Calculated properties

At the r2SCAN+rVV10 level, Tl3AlBr6 (space group Cmc21) shows an Al-site Vzz of 0.66 ×10²¹ V/m², an Al quadrupolar asymmetry parameter ηQ of 0.67, a magnitude of the Al quadrupole coupling constant of 2.32 MHz and a frequency of the uppermost Al NQR line of 0.649 MHz.
At the r²SCAN level, BiGaIn4 (space group P4/mmm) shows a real dielectric function ε1(633 nm) of -34 and an ε2 at 633 nm of 17.
When MnCl2 (R-3m) is measured, a = 3.686 Å (CdCl2 type). According to PBE, scacchite (manganese chloride) (space group R-3m) has a unit-cell edge length a of 3.698 Å and a length of lattice vector c of 20.296 Å.
At the r2SCAN+rVV10 level, a Ga2Bi4S9(0001) slab (space group P-3c1) shows a surface energy per unit area of 0.27 J m-2.
According to PBE, Lu7CsSe11 (space group Cmce) has a ΔEf of -1.80 eV atom⁻¹.
At the r2SCAN+rVV10 level, cinnabar-type mercury selenide (space group P3221) shows a compressive thermal stress along a per unit temperature rise in a fixed cell at 300 K of 1.3 MPa/K, a ∂Pb/∂T at constant strain at 300 K of 1.3 MPa/K and a c-axis thermal pressure coefficient at 300 K of 1.8 MPa/K.
According to HSE06, TlYTe2 (space group R-3m) has a theoretical energy band gap of 1.01 eV.
At the r2SCAN+rVV10 level, a Ga4SbAs3(210) slab (space group P-43m) (terminated by a half layer of SbAs over Ga) shows a filled surface-state level above Ev of 0.53 eV and an azimuthally averaged tensile surface stress of 0.8 N/m.